First-principles data

Compound & Symmetry & Functional & Result \\
\hline
HfSSe & P3m1, No. 156 & PBE+D3(BJ) & cell volume (Z = 1) 68.58 Å³ \\
RbCa(NH2)3 & C2/c, No. 15 & r²SCAN & unit cell volume (44 atoms) 517.0 Å³; volume per atom 11.75 Å³ \\
Li2PdAl & F-43m, No. 216 & r²SCAN & volume of the unit cell 223.2 Å³; number of formula units Z 4 \\
MgIr2Al3 & P4/mmm, No. 123 & r²SCAN & unit cell volume 92.70 Å³; number of formula units Z 1 \\
K3AlSb2 & Ibam, No. 72 & r2SCAN+rVV10 & volume of the unit cell 885.6 Å³; number of atoms in the cell 24; volume per atom 36.90 Å³ \\
SrCaSTe & R3m & GGA-PBE & unit-cell volume (hexagonal axes) 360.7 Å³; number of formula units Z 3; volume per atom 30.06 Å³ \\
C28F14S2 & P-1, No. 2 & HSE06+D3 & unit cell volume (88 atoms) 1107 Å³; volume per atom 12.58 Å³ \\
NaAuS3 & C2/c & r²SCAN & unit-cell volume 483.5 Å³; number of atoms in the cell 20; volume per atom 24.18 Å³ \\